Calculated properties

amorphous Ge28Sb19Te28Se25 / r2SCAN with HSE06's shift (remark: a learned potential made the glass) / n(1550 nm) 4.342
Sr6Bi2Ga12O27 (R3) / r2SCAN shifted to the HSE06 gap / refractive index for 589 nm light polarised normal to the c axis 1.86 / c-axis refractive index at 589 nm 1.87
Be2GeSiP4 (I-4), 600 K / r2SCAN / frequency below which phonons contribute 50% of κL in 100 nm grains 113 cm-1 / frequency below which phonons contribute 90% of κL in 100 nm grains 247 cm-1
SrNi2P2 (I4/mmm) / r2SCAN / shortest Ni–P bond length 2.23 Å / shortest Sr–P bond length 3.22 Å
Na2SrP4O12 (P4/nbm), holes / HSE06 + SOC / (S²σ/τ)_max at T = 300 K 4.3 ×10¹⁰ W/(m K² s) / (S²σ/τ)_max at T = 600 K 6.7 ×10¹⁰ W/(m K² s)
BaLuCuTe2Se (Cmcm) / r2SCAN+rVV10 / electron effective mass along a 0.26 m0 / b-axis electron effective mass 0.61 m0 / effective mass of electrons along the crystallographic c axis 0.74 m0
RbRhS2 (R-3m) / PET-OMat-S (machine-learned potential) / elastic tensor component C44 30.92 GPa / isotropic Poisson ratio (VRH) 0.271 / aggregate compressional wave velocity VP 4.656 km s⁻¹ / polycrystalline shear wave velocity 2.608 km s⁻¹ / Debye temperature from elastic constants 311.1 K
Sr2Au3Sn5 (Ibam) / r2SCAN / V/N 26.3 Å3/atom
6H-Ba3DyRu2O9 / r2SCAN / rms thermal displacement of O atoms parallel to c at 298 K 0.095 Å / rms vibrational amplitude of oxygen in a direction perpendicular to c at 298 K 0.098 Å
TiRuAs (P-62m) / OFR2 / V/N 14.8 Å3/atom
Ba2CaCu2MoO8 (P4/mmm) / r2SCAN+U / O 2p orbital occupancy per atom 5.1 / mean energy of the filled oxygen 2p states measured from the Fermi level -3.00 eV
CaY3Mg8 (P3m1) / r2SCAN / C11 80.7 GPa / C12 23.6 GPa / C13 18.9 GPa / C33 86.7 GPa / C44 22.7 GPa / C14 1.2 GPa
K2SrGeO4 (I-4) / r2SCAN / magnitude of e²qQ/h at the Ge site 17.7 MHz / max. NQR freq. (Ge) 2.95 MHz / Vzz at the O nucleus 8.24 ×10²¹ V/m² / EFG asymmetry parameter η at the O site 0.44 / magnitude of e²qQ/h at the O site 5.10 MHz / max. NQR freq. (O) 1.48 MHz
Sr3Co2Ga3 (C2/m) / r2SCAN / largest local spin moment inside an integration sphere 1.50 μ_B
Mn2GeO4 (Pnma) / r2SCAN+U / O rms displacement from equilibrium along a, ⟨u_a²⟩^(1/2), at 298 K 0.092 Å / u_rms(O) along b at 298 K 0.090 Å / rms thermal displacement of O atoms parallel to c at 298 K 0.079 Å
RbCl2 (I4/mmm), (100) surface, 11.2-Å-thick slab / LDA / surface electron affinity 3.62 eV
BaLaAuSeS2 (Cmcm), S monovacancy / r2SCAN+rVV10 with HSE06 band edges (remark: further charges may be stable) / E(2+/0) - E_VBM 0.64 eV / E_CBM - E(2+/0) 1.79 eV
Cu5As (Cmmm) / r2SCAN+rVV10 / V/N 12.1 Å3/atom
Ca8Rh (Fm-3m) / r2SCAN / unit-cell edge length a 11.21 Å / crystal density 1.997 g/cm^3 / average nearest-neighbor distance 3.021 Å
Zr6Co2C5N (Pmmm) / PBEsol / calculated bandgap energy 0.00 eV
La5RuSi2 (Pbam) / r2SCAN / C44 34.8 GPa / C55 21.6 GPa / C66 25.8 GPa
K2ZrGe2O6 (C2/m) / r2SCAN / convex hull distance ΔE_hull 15 meV atom⁻¹ / energy of cohesion 5.27 eV per atom / crystal density 4.09 g/cm^3
melilite-type Ca2ZnGe2O7 / r2SCAN / magnitude of e²qQ/h at the Zn site 0.587 MHz / max. NQR freq. (Zn) 0.176 MHz / Vzz at the Ge nucleus 9.75 ×10²¹ V/m² / EFG asymmetry parameter η at the Ge site 0.88 / magnitude of e²qQ/h at the Ge site 46.2 MHz / max. NQR freq. (Ge) 7.19 MHz
Ba4Sb2O (I4mm), 300 K / r2SCAN+rVV10 / cubic anharmonic force as a percentage of the harmonic force at classical thermal displacements 19 / Γ_4ph as a percentage of Γ_total for heat-carrying phonons 9 / Wigner coherence term as a percentage of total κL 8